DFT results

## orthorhombic Mo$_3$HfScC$_5$ (Pmn2$_1$), dilute-limit Cu incorporation
DFT-r2SCAN results
enthalpy of solution of Cu: 2.98 eV
enthalpy of solution of Cu at saturation: 2.98 eV
change in supercell volume due to one Cu atom: 9.6 Å³
excess of the dissolution enthalpy at saturation over its element-referenced value: 0.00 eV

## linnaeite (Co$_3$S$_4$)
DFT-r2SCAN results
ΔE to next VB (same spin): 0.00 eV

## monoclinic V$_2$TiS$_4$ (C2/m)
DFT-r2SCAN results
unscreened plasma frequency: 0.48 eV
square root of the mean-square Fermi velocity: 0.97 ×10⁵ m/s
figure of merit ρ$_{0λ}$: 237 ×10⁻¹⁶ Ω m²
lowest Drude plasma frequency: 0.33 eV
highest plasma frequency ω$_p$ in any direction: 0.55 eV
product of resistivity and electron mean free path along the most favourable axis: 180 ×10⁻¹⁶ Ω m²

## rhombohedral AgSr$_2$As (R$\bar{3}$m)
DFT-PBEsol results
lowest optical-branch frequency at the BZ center (negative for an imaginary mode): 64.84 cm^-1

## rutile FeF2 (P42/mnm)
r2SCAN+U results
shear modulus: 34.2 GPa
Young's modulus of elasticity: 92.9 GPa
Poisson's ratio ν: 0.36
density: 4.24 g/cc
bulk modulus B: 107 GPa
Ranganathan–Ostoja-Starzewski anisotropy index: 2.0
experiment: density = 4.28 g/cm³ (rutile), bulk modulus = 99.6 GPa (rutile, isothermal, converted from adiabatic, ultrasonic)

## Pnnm OsP2(101) on Cmcm BaZnOS(010)
r2SCAN+rVV10 with HSE06 band edges results
E$_v$(OsP$_2$) - E$_v$(BaZnOS): 1.59 eV
E$_c$(OsP$_2$) - E$_c$(BaZnOS): -0.41 eV

## Pnma Ca3SiO(001) on Pm-3m LaAlO3(110)
r2SCAN+rVV10 with HSE06 band edges results
E$_v$(Ca$_3$SiO) - E$_v$(LaAlO$_3$): 5.09 eV
E$_c$(Ca$_3$SiO) - E$_c$(LaAlO$_3$): 0.773 eV

## rhombohedral NiSe (R3m)
DFT-r2SCAN results
elastic constant C$_{11}$: 151 GPa
elastic constant C$_{12}$: 31.1 GPa
elastic constant C$_{13}$: 34.4 GPa
elastic constant C$_{33}$: 163 GPa
elastic constant C$_{44}$: 40.7 GPa
elastic constant C$_{14}$: -5.8 GPa

## AgCu2AsS4 (I-42m)
DFT-r2SCAN results
static relative permittivity: 14.0

## tetragonal AuCs$_5$O$_2$Te (P4/mmm)
DFT-r2SCAN results
lowest optical-branch frequency at the BZ center (negative for an imaginary mode): 33.44 cm^-1
lattice thermal conductivity (κ$_{xx}$ + κ$_{yy}$ + κ$_{zz}$)/3 at room temperature: 0.566 W/(m K)
300 K lattice thermal conductivity (LTC) transverse to the c axis: 0.549 W/(m K)
κ$_L$ along the c axis at room temperature: 0.599 W/(m K)
mean phonon thermal conductivity κ$_{ph}$ at room temperature, excluding phonon-isotope scattering: 0.566 W/(m K)

## tetragonal FeRu$_2$Si (P4/mmm)
DFT-r2SCAN results
heat of formation: -0.39 eV/atom

## monoclinic Cr$_3$NdCs$_3$O$_{12}$ (C2/c)
DFT-r2SCAN results
remark: 4f levels left out
energy above the convex hull: 0.0 meV/atom
density: 4.07 g/cc

## TiSi(001) on a LaTaO$_4$(011) substrate
r2SCAN+rVV10 results
remark: this method failed a lab check: work of separation
work of separation per unit area: 1.31 J/m2

## monolayer MoSeTe stacked on monolayer PtSe$_2$
r2SCAN+rVV10 with HSE06 band edges results
remark: this method failed a lab check: barrier for holes
E$_v$(PtSe$_2$) - E$_v$(MoSeTe): -0.700 eV

## beta-TiLi$_2$O$_3$ (C2/c), conduction electrons
HSE06 + spin-orbit coupling results
S (900 K, doping 1e+18 cm⁻³): -809 μV K⁻¹
S (900 K, doping 1e+19 cm⁻³): -611 μV K⁻¹
S (900 K, doping 1e+20 cm⁻³): -413 μV K⁻¹
S (900 K, doping 1e+21 cm⁻³): -222 μV K⁻¹

## orthorhombic AlBaF$_5$ (P2$_1$2$_1$2$_1$)
DFT-r2SCAN results
energy above the convex hull: 0.0 meV/atom
energy of cohesion: 5.50 eV/atom
density: 4.59 g/cc
experiment: density = 4.53 g/cm³ (α, orthorhombic, powder)

## Ga5N4 (P3m1)
DFT-r2SCAN results
total magnetic moment per atom: 0.00 μB/atom

## triclinic Bi$_{24}$B$_2$O$_{39}$ (P1)
DFT-r2SCAN results
Bi 6s orbital occupancy per atom: 1.7
centroid of the occupied Bi 6s PDOS (E$_{VBM}$ = 0): -8.39 eV
Bi 6p orbital occupancy per atom: 1.4
centroid of the occupied Bi 6p PDOS (E$_{VBM}$ = 0): -3.53 eV
B 2p orbital occupancy per atom: 1.0
centroid of the occupied B 2p PDOS (E$_{VBM}$ = 0): -4.44 eV

## cubic TlCl (Fm$\bar{3}$m), (001) facet, film 15.8 angstroms in thickness
LAK results
remark: doubtful: it includes the strain energy of another functional's geometry
surface energy σ: 0.14 J/m2

## KPbIrH6 (F-43m)
DFT-r2SCAN results
remark: without LO-TO splitting
maximum zone-center phonon frequency (no LO-TO splitting): 2022 cm^-1

## non-crystalline Al$_2$HfO$_5$, substitutional Mg on the Hf site (Mg$_\text{Hf}$), mean value for the sites sampled
DFT-r2SCAN results
remark: the same calculation in HSE06 failed its lab check; a learned potential made the glass
acceptor level (-/0) above E$_v$: 1.00 eV
double acceptor level (2-/-) above E$_v$: 0.73 eV
transition level (2-/0) above E$_v$: 0.86 eV

## orthorhombic TiGeVO$_6$ (Pna2$_1$)
Meep, on r2SCAN+U with the gap of HSE06 results
extinction ratio of the wire grid at 193 nm: 41.7 dB
wire-grid polarizer transmittance at 193 nm: 26 %

## trigonal Zn$_3$Au$_2$Cu (P$\bar{3}$m1)
G0W0 from r2SCAN results
G0W0 quasiparticle lifetime of electrons 2 eV above the Fermi level: 21.1 fs
G0W0 electron inelastic scattering length at 2 eV: 22.4 nm
G0W0 electron inelastic scattering length at 5 eV: 5.3 nm
τ$_h$ at 2 eV (G₀W₀): 16.1 fs
hot-hole inelastic mean free path λ$_h$ at 2 eV from one-shot GW: 11.6 nm

## tetragonal Sc$_4$BBi$_2$ (I4/mmm)
DFT-r2SCAN results
⟨ε$_2$^inter⟩ (800–2500 nm): 18